Simulation summary

r²SCAN+rVV10 run on Y3Te4 in C2/m, #12 finished: energy above hull = 0.0 meV/atom, cohesive energy = 4.97 eV/atom, states at Fermi level = 0.31 per eV per atom, unenhanced Sommerfeld coefficient = 5.11 mJ/(mol K²), density = 5.68 g/cm³, formation energy with spin-orbit coupling = -1.673 eV/atom
DFT-r2SCAN run on Sn4ZnPd3Ba2 in P-4m2, #115 finished: energy above hull = 40 meV/atom, cohesive energy = 3.77 eV/atom, states at Fermi level = 0.47 per eV per atom, unenhanced Sommerfeld coefficient = 11.0 mJ/(mol K²), density = 7.64 g/cm³, formation energy with spin-orbit coupling = -0.675 eV/atom
DFT-r2SCAN run on Nb2Ta5Ti5 in P-1, #2 finished: energy above hull = 62 meV/atom, cohesive energy = 6.28 eV/atom, states at Fermi level = 1.52 per eV per atom, unenhanced Sommerfeld coefficient = 43.0 mJ/(mol K²), density = 10.42 g/cm³, formation energy with spin-orbit coupling = 0.053 eV/atom
DFT-r2SCAN run on Rh3MgY2 in P-3m1, #164 finished: energy above hull = 0.0 meV/atom, cohesive energy = 5.15 eV/atom, states at Fermi level = 0.30 per eV per atom, unenhanced Sommerfeld coefficient = 4.32 mJ/(mol K²), density = 7.74 g/cm³
DFT-r2SCAN run on RhNi5Ti6 in C2/m, #12 finished: energy above hull = 46 meV/atom, cohesive energy = 5.17 eV/atom, states at Fermi level = 0.96 per eV per atom, unenhanced Sommerfeld coefficient = 27.1 mJ/(mol K²), density = 6.98 g/cm³
DFT-r2SCAN run on Ir9Nb2Ti in P4/mmm, #123 finished: energy above hull = 0.0 meV/atom, cohesive energy = 7.53 eV/atom, states at Fermi level = 0.42 per eV per atom, unenhanced Sommerfeld coefficient = 11.8 mJ/(mol K²), density = 18.56 g/cm³, formation energy with spin-orbit coupling = -0.713 eV/atom
DFT-r2SCAN run on Pt12Rh3Mo in P4/mmm, #123 finished: energy above hull = 56 meV/atom, cohesive energy = 5.71 eV/atom, states at Fermi level = 1.37 per eV per atom, unenhanced Sommerfeld coefficient = 51.8 mJ/(mol K²), density = 18.99 g/cm³, formation energy with spin-orbit coupling = -0.076 eV/atom
r²SCAN+rVV10 run on Ba5As9 in Fdd2, #43 finished: energy above hull = 15 meV/atom, cohesive energy = 3.79 eV/atom, states at Fermi level = 0.22 per eV per atom, unenhanced Sommerfeld coefficient = 7.4 mJ/(mol K²), density = 5.34 g/cm³
DFT-r2SCAN run on La2Cu2SnGe in P-6m2 finished: energy above hull = 18 meV/atom, cohesive energy = 4.49 eV/atom, states at Fermi level = 0.25 per eV per atom, unenhanced Sommerfeld coefficient = 3.48 mJ/(mol K²), density = 6.98 g/cm³, formation energy with spin-orbit coupling = -0.689 eV/atom
DFT-r2SCAN run on Ru5Y2SiB2 in P4/mbm, #127 finished: energy above hull = 40 meV/atom, cohesive energy = 6.24 eV/atom, states at Fermi level = 0.71 per eV per atom, unenhanced Sommerfeld coefficient = 16.8 mJ/(mol K²), density = 8.90 g/cm³
DFT-r2SCAN run on MgHfZr2C in P4/mmm finished: energy above hull = 74 meV/atom, cohesive energy = 5.81 eV/atom, states at Fermi level = 0.45 per eV per atom, unenhanced Sommerfeld coefficient = 5.30 mJ/(mol K²), density = 6.90 g/cm³, formation energy with spin-orbit coupling = -0.394 eV/atom
DFT-r2SCAN run on RhRu3Yb2Si4 in P-4m2, #115 finished: energy above hull = 3 meV/atom, cohesive energy = 5.64 eV/atom, states at Fermi level = 1.12 per eV per atom, unenhanced Sommerfeld coefficient = 26.4 mJ/(mol K²), density = 8.72 g/cm³, formation energy with spin-orbit coupling = -0.951 eV/atom
DFT-r2SCAN run on Pt3Y2Si2 in Pbam, #55 finished: energy above hull = 0.0 meV/atom, cohesive energy = 6.24 eV/atom, states at Fermi level = 0.23 per eV per atom, unenhanced Sommerfeld coefficient = 3.78 mJ/(mol K²), density = 11 g/cm³, formation energy with spin-orbit coupling = -1.278 eV/atom
DFT-r2SCAN run on Au2Pd5Sc in Pbam, #55 finished: energy above hull = 3 meV/atom, cohesive energy = 4.43 eV/atom, states at Fermi level = 0.27 per eV per atom, unenhanced Sommerfeld coefficient = 5.12 mJ/(mol K²), density = 12.66 g/cm³, formation energy with spin-orbit coupling = -0.516 eV/atom
DFT-r2SCAN run on BiPd6Sr2Sb in C2/m, #12 finished: energy above hull = 72 meV/atom, cohesive energy = 3.88 eV/atom, states at Fermi level = 0.41 per eV per atom, unenhanced Sommerfeld coefficient = 9.6 mJ/(mol K²), density = 8.22 g/cm³, formation energy with spin-orbit coupling = -0.564 eV/atom
DFT-r2SCAN run on Nd2Fe15Co2 in R-3m finished: energy above hull = 110 meV/atom, states at Fermi level = 0.64 per eV per atom, unenhanced Sommerfeld coefficient = 28.5 mJ/(mol K²), density = 7.73 g/cm³, net moment without 4f moments = 42.08 μB per formula unit